With r2SCAN with HSE06 band edges, we obtain for ScRh3 on CdZnTe2(001) (remark: this method failed its lab check) an electron barrier of 0.48 eV and a hole barrier of 0.99 eV.
Calculations on Pnma PtGe(101) on P-3m1 SrZn2As2(0001) with r2SCAN+rVV10 with HSE06 band edges (remark: this method failed a lab check: a barrier's change between two metals on one substrate) yield an electron barrier of 0.621 eV and a hole barrier of 0.467 eV.
Calculations on the TiB2 (10-12)/K2HgO2 (001) interface with r2SCAN+rVV10 with HSE06 band edges (remark: this method failed a lab check: a barrier's change between two metals on one substrate) yield an electron barrier of 0.98 eV and a hole barrier of 2.30 eV.
With r2SCAN+rVV10 with HSE06 band edges, we obtain for W(110) on Ga2O3(100) (β-gallia structure) an electron barrier of 0.72 eV. As measured, W on Ga2O3 (β) has a Schottky barrier for electrons of 0.97 eV (single crystal, (-201) face, 298 K, W/Au contact, thermionic emission assumed).
With r2SCAN+rVV10 with HSE06 band edges, we obtain for the IrSi (011)/Si (100) interface (remark: this method failed a lab check: a barrier's change between two metals on one substrate) an electron barrier of 0.72 eV and a hole barrier of 0.39 eV. Experimentally, IrSi on Si has a Schottky barrier for electrons of 0.93 eV (n-type Si) and a Schottky barrier for holes of 0.152 eV (p-type Si, infrared detector diode).
Calculations on single-layer GaS/Pb (100) with r2SCAN+rVV10 with HSE06 band edges (remark: this method failed a lab check: a barrier's change between two contacts, against spectra) yield an electron barrier of 0.454 eV and a hole barrier of 2.82 eV.
With r2SCAN+rVV10 with HSE06 band edges, we obtain for Pd (001) on top of Sr-terminated orthorhombic perovskite-type SrHfO3 (101) an electron barrier of 3.15 eV.
Calculations on Ni3Sn4/β-Ga2O3 (001) with r2SCAN with HSE06 band edges (remark: this method failed its lab check) yield an electron barrier of 1.28 eV and a hole barrier of 2.90 eV.
Calculations on BePd/3C-SiC (110) with r2SCAN with HSE06 band edges (remark: this method failed its lab check) yield an electron barrier of 0.69 eV and a hole barrier of 1.54 eV.
With hybrid DFT (HSE06), we obtain for substitutional S on the Si site at the NiSi(212)/Si(001) interface (1.69×10¹⁴/cm²) (remark: a lone dopant may differ; an idealized interface; the same calculation in r2SCAN failed its lab check) an electron barrier of 0.45 eV and a hole barrier of 0.70 eV.
Calculations on the Ni3C (01-12)/SiO2 (100) (P41212) interface with r2SCAN+rVV10 with HSE06 band edges (remark: this method failed a lab check: a barrier's change between two metals on one substrate) yield an electron barrier of 3.60 eV and a hole barrier of 3.95 eV.
With r2SCAN+rVV10 with HSE06 band edges, we obtain for Rh (001) on top of cubic perovskite-type KMgF3 (110) an electron barrier of 3.83 eV.
Calculations on the MoSi2 (001)/LiCl (100) interface with r2SCAN+rVV10 with HSE06 band edges (remark: this method failed a lab check: a barrier's change between two metals on one substrate) yield an electron barrier of 4.41 eV and a hole barrier of 3.49 eV.
Calculations on the In (101)/LiNbO2 (0001) interface with r2SCAN+rVV10 with HSE06 band edges (remark: this method failed a lab check: a barrier's change between two metals on one substrate) yield an electron barrier of 2.16 eV and a hole barrier of 0.195 eV.
With r2SCAN with HSE06 band edges, we obtain for YCu5/In2AsP (001) (remark: this method failed its lab check) an electron barrier of -0.07 eV and a hole barrier of 0.82 eV.
With r2SCAN with HSE06 band edges, we obtain for Ni2In3 on CdSe(0001) (remark: this method failed its lab check) an electron barrier of 0.20 eV and a hole barrier of 1.22 eV.
With r2SCAN with hybrid band edges, we obtain for amorphous Mg0.6Al0.4O1.2/3C-SiC (remark: a learned potential made the glass; this method failed its lab check) an electron barrier of 2.461 eV and a hole barrier of 1.717 eV.
Calculations on Mo(110) on Ta2O5(100) (B-type pentoxide structure) with r2SCAN+rVV10 with HSE06 band edges yield an electron barrier of 1.03 eV.
Calculations on the Ti2AlN (0001)/orthorhombic BiVO4 (001) interface with r2SCAN+rVV10 with HSE06 band edges (remark: this method failed a lab check: a barrier's change between two metals on one substrate) yield an electron barrier of 0.570 eV and a hole barrier of 2.98 eV.
With r2SCAN+rVV10 with HSE06 band edges, we obtain for the TiAl (110)/RuS2 (100) interface (remark: this method failed a lab check: a barrier's change between two metals on one substrate) an electron barrier of 0.17 eV and a hole barrier of 1.58 eV.
Calculations on the Cr2AlC (10-10)/CdZnTe2 (100) [zincblende (110)] interface with r2SCAN+rVV10 with HSE06 band edges (remark: this method failed a lab check: a barrier's change between two metals on one substrate) yield an electron barrier of 0.609 eV and a hole barrier of 0.920 eV.
Calculations on Cu3Au(111) on ZnF2(100) (rutile structure) with r2SCAN+rVV10 with HSE06 band edges yield an electron barrier of 1.67 eV.
With DFT (r2SCAN), we obtain for Mg in place of Ga at the interface of Pt(001) on GaAs(001) (1.56×10¹⁴ per cm²) (remark: the Fermi level reaches a band edge; an idealized interface; this method failed its lab check on Si and Ge) an electron barrier of 0.93 eV and a hole barrier of 0.03 eV.
With r2SCAN+rVV10 with HSE06 band edges, we obtain for the ScRh3 (100)/CaO (100) interface (remark: this method failed a lab check: a barrier's change between two metals on one substrate) an electron barrier of 2.72 eV and a hole barrier of 2.59 eV.